* Ag2TiF6 (space group No. 162): DFT (r2SCAN) distance to the next valence band 0.01 eV
* Cu2ZnSiSe4 (space group No. 31): DFT (r2SCAN) distance to the next valence band 0.15 eV
* MgGaIO6 (space group No. 163): DFT (r2SCAN) distance to the next valence band 0.00 eV
* LaPaN2Se (space group No. 107): DFT (r2SCAN) distance to the next valence band 0.00 eV
* Cs2TiOF4 (space group No. 63): DFT (r2SCAN) distance to the next valence band 0.00 eV
* Cd2(PO4)F (space group C2/c): DFT (r2SCAN) distance to the next valence band 0.01 eV
* BaSrBiSbO6 (space group F-43m): DFT (r2SCAN) distance to the next valence band 1.38 eV
* K2Ni3Se4 (space group No. 69): DFT (r2SCAN) distance to the next valence band 0.30 eV
* Cs3HoF6 (space group No. 12): DFT (r2SCAN) distance to the next valence band 0.00 eV
* Sr5Bi3H (space group I4/mcm): r²SCAN+rVV10 distance to the next valence band 0.00 eV
* CdSO3 (space group No. 14): DFT (r2SCAN) distance to the next valence band 0.16 eV
* C10H9NO5S (space group No. 2): r²SCAN+rVV10 distance to the next valence band 0.00 eV
* HfNF (space group No. 166): DFT (r2SCAN) distance to the next valence band 0.97 eV
* C13H18ClNO (space group No. 2): r²SCAN+rVV10 distance to the next valence band 0.00 eV
* YCuO3 (space group No. 62): DFT (r2SCAN) distance to the next valence band 0.00 eV
* Rb2SrThSe4 (space group No. 10): r²SCAN+rVV10 distance to the next valence band 0.05 eV